Simulation summary

Calculations on Bi/AlGaAs2 (110) with r2SCAN yield an interface energy of 0.626 J/m².
Calculations on neutral B in an interstitial position in Pd2RhY3Mg3 (P31m, no. 157) (calculated in a cell of 27 atoms) with HSE06 yield a density of states within about 0.4 eV of the Fermi level of 0.549 states/eV per atom.
Calculations on Cu5GeP (P4/mmm, no. 123) with r2SCAN yield a width of hyperbolic range of 0.00 eV and a mean interband ε2 from 800 to 2500 nm of 21.
With r2SCAN, we obtain for SnGa3In (P-1, no. 2) a states at Fermi level with spin-orbit coupling of 0.41 per eV per atom.
Calculations on GaCsGe4Se10 (I-4, no. 82) with r2SCAN yield an electronic permittivity by r2SCAN of 4.43.
With r2SCAN, we obtain for K substituting for Ba (site 2 of 2) in Ba4TiRu3O12 (R-3m) (1 in 8) a lattice constant a of 5.713 Å, a lattice constant c of 28.51 Å, a mean distance from the doped site to its 12 nearest neighbours of 2.887 Å and a change in volume per atom of -0.248 %.
With r2SCAN0, we obtain for Ca5La2O6 (R-3m) a volume of 16.2 Å³ per atom.
Calculations on AlZn3Ag3 (P6_3/m, no. 176) with r2SCAN yield a wavelength (dip in reflectance) of 650 nm and a reflectance (dip in reflectance) of 50 %.
Calculations on CaAg3 (Cmcm) with r2SCAN yield an energy of formation of -0.21 eV per atom.
Calculations on Ga3Zr10Sb3 (P-62m, no. 189) with r2SCAN yield an interband ε2 (3 eV) of 10 and an interband ε2 (5 eV) of 11.
Calculations on interstitial Ba in Ba2SeS (R-3m, no. 166) (growth conditions most conducive to defect formation) with r2SCAN+rVV10 with HSE06 band edges (remark: further charges may be stable) yield a formation energy with Fermi level in mid gap of 1.26 eV.
With r2SCAN, we obtain for AlBa3O4 (Pnma, no. 62) a mean phonon frequency (Ba) of 96 cm-1, a mean phonon frequency (Al) of 485 cm-1 and a mean phonon frequency (O) of 349 cm-1.
With r2SCAN, we obtain for Au7AgBa2 (P-4m2, no. 115) a states at the Fermi level per eV per atom of its element (Ba 5d) of 0.29, a states at the Fermi level per eV per atom of its element (Ag 4d) of 0.030 and a states at the Fermi level per eV per atom of its element (Au 5d) of 0.053.
Calculations on Si substituting for Ge in Co2AlGe (P4/mmm) (1 in 8) with r2SCAN yield a lattice constant a of 3.812 Å, a lattice constant c of 3.122 Å, a mean distance from the doped site to its 12 nearest neighbours of 2.512 Å and a change in volume per atom of -0.738 %.
With r2SCAN, we obtain for a self-localized electron in WV2O8 (Cm, no. 8) a trapping energy of 0.15 eV, a level below conduction band of 0.70 eV and a distortion energy of 0.55 eV.
Calculations on the (210) surface of CaAgSb (Pnma) (ending in Sb over Ca) with r2SCAN yield a surface energy of 0.59 J/m².